Calculated properties

When NbAg4 in I4/m is calculated with WC, the density of states within about 0.2 eV of the Fermi level is 1.023 states/eV per atom.

When Al$_{2}$(SeO$_{3}$)$_{3}$ in P6$_{3}$/m, #176 (at 300 K) is calculated with r²SCAN, the median speed (heat carriers along the best direction) is 2.9 km/s and the median lifetime (heat carriers along the best direction) is 13 ps.

We ran r2SCAN+rVV10 on ordered ZrSe$_{1.6}$Te$_{0.4}$ in P3m1, #156 (-3% biaxial strain in the (0001) plane, other dimensions held) and found that its mean distance to the nearest neighbour is 2.698 Å, its shortest distance from Se to its first shell of neighbours is 2.649 Å and its longest distance from Se to its first shell of neighbours is 2.679 Å.

When Na4FeCl6F in F-43m is calculated with r2SCAN+U+rVV10, the volume is 28 Å³/atom.

We ran r2SCAN+rVV10 with HSE06 band edges on a film of Pnma YF$_{3}$(010) on F$\bar{4}$3m LuNiSb(110) and found that its valence offset (film less substrate) is -7.25 eV and its conduction offset (film less substrate) is 2.72 eV.

When Cr on Li's site in Li3BS3 in Pnma (site 8d at 0.17 0.51 0.6) is calculated with HSE06 (remark: further charges may be stable), the transition level above valence band (+2/+1) is 0.48 eV, the transition level below conduction band (+2/+1) is 3.65 eV, the transition level above valence band (+1/0) is 2.29 eV, the transition level below conduction band (+1/0) is 1.84 eV, the transition level above valence band (0/-1) is 3.88 eV and the transition level below conduction band (0/-1) is 0.25 eV.

We ran r2SCAN with HSE06 band edges on Mn incorporated on the Dy sublattice (MnDy) in Dy$_{2}$OS$_{2}$ in Pnma, #62 (site 4c at 0.16 0.25 0.76, in the growth that favours it most) and found that its formation energy with Fermi level at valence band top (charge -1) is 2.01 eV.

When Ti4C in I41/amd is calculated with LDA (remark: doubtful: it includes the strain energy of another functional's geometry), the formation energy is -0.3 eV/atom.